First-principles data

At the HSE06+SOC level, electrons in Ag2S (P212121) shows a peak τ-scaled power factor σS²/τ at 900 K under the constraint abs(S) ≥ 100 μV K⁻¹ of 7.1 ×10¹⁰ W/(m K² s).